* monoclinic Ag$_{2}$InI$_{5}$ (space group C2): r²SCAN magnetic moment 0.0 μB per atom
* orthorhombic LiTiO$_{2}$ (space group Imma): r²SCAN magnetic moment 0.0 μB per atom
* hexagonal VOs$_{3}$B$_{4}$ (space group P$\bar{6}$m2): r²SCAN magnetic moment 0.0 μB per atom
* cubic Ga$_{8}$As$_{7}$N (space group F$\bar{4}$3m): r²SCAN magnetic moment 0.0 μB per atom
* orthorhombic KMnAlF$_{6}$ (space group Pnma): r²SCAN+U magnetic moment 0.0 μB per atom
* hexagonal GdCuO$_{2}$ (space group P6$_{3}$/mmc), at 4.5 gigapascals: HSE06+SOC magnetic moment 1.7 μB per atom
* cubic Sc$_{6}$Ga$_{2}$C (space group Fm$\bar{3}$m): r²SCAN (remark: the magnetic order is undecided) magnetic moment 0.1 μB per atom
* tetragonal Sr$_{3}$Zr$_{2}$O$_{7}$ (space group I4/mmm): r²SCANh magnetic moment 0.0 μB per atom
* monoclinic NpF$_{4}$ (space group C2/c): r²SCAN+U magnetic moment 0.0 μB per atom
* tetragonal Fe$_{6}$PtNi (space group I4/mmm): AM05 magnetic moment 2.0 μB per atom
* monoclinic Gd$_{3}$Ni$_{19}$B$_{10}$ (space group C2/m): r²SCAN magnetic moment 0.7 μB per atom
* BiAlRu3Ti3Na (space group I-4m2): r²SCAN magnetic moment 0.0 μB per atom
* monoclinic Ag$_{5}$MnSe$_{5}$ (space group C2/m): r²SCAN magnetic moment 0.0 μB per atom
* triclinic Cr$_{3}$Ti$_{4}$(PO$_{4}$)$_{6}$ (space group P$\bar{1}$): r²SCAN+U magnetic moment 0.0 μB per atom
* tetragonal TiTa$_{2}$Sb (space group P4$_{2}$/mmc): r²SCAN magnetic moment 0.0 μB per atom
* monoclinic KAgHfTe$_{3}$ (space group P2$_{1}$/m): r²SCAN+rVV10 magnetic moment 0.0 μB per atom
* tetragonal Be$_{2}$SnSiP$_{4}$ (space group I$\bar{4}$): HSE06 magnetic moment 0.0 μB per atom
* monoclinic HfSe$_{2}$S (space group P2$_{1}$/m): r²SCAN+rVV10 magnetic moment 0.0 μB per atom
* Al5GeP4 (space group I-4): PBEsol magnetic moment 0.0 μB per atom
* Na2Rh (space group Fm-3m): LDA magnetic moment 0.1 μB per atom
* Ba3Ga4O9 (space group P-1): HSE06 magnetic moment 0.0 μB per atom
* Fe3PtPdNi7 (space group Pmmm), +3.6% shear strain between [010] and [001]: BEEF-vdW magnetic moment 1.1 μB per atom
* orthorhombic CeCoGe$_{2}$ (space group Cmcm): r²SCAN magnetic moment 0.0 μB per atom
* Mn4Fe8AlB4 (space group P-4m2): r²SCAN magnetic moment 1.7 μB per atom
* rhombohedral ZnSc$_{8}$Hf$_{6}$N$_{15}$ (space group R3m): r²SCAN magnetic moment 0.0 μB per atom
* monoclinic Zn$_{2}$Fe$_{7}$O$_{12}$ (space group Cm): r²SCAN+U magnetic moment 0.0 μB per atom
* monoclinic RaMgCrF$_{7}$ (space group P2$_{1}$/c): r²SCAN+U (remark: the magnetic order is undecided) magnetic moment 0.3 μB per atom
* tetragonal MnGaSn (space group I4mm), (001) biaxial strain, ε$_{∥}$ = +1.5%, ε$_{⊥}$ = 0: r²SCAN magnetic moment 0.0 μB per atom
* orthorhombic Rb$_{2}$Np$_{2}$O$_{7}$ (space group Imma): r²SCAN magnetic moment 0.0 μB per atom
* tetragonal GdFe$_{4}$Al$_{8}$ (space group I4/mmm): r²SCAN magnetic moment 0.0 μB per atom
* CuPt-ordered Ga$_{2}$AsP (space group R3m): r²SCAN magnetic moment 0.0 μB per atom
* tetragonal MnIr$_{2}$Co (space group I$\bar{4}$m2): LDA magnetic moment 0.6 μB per atom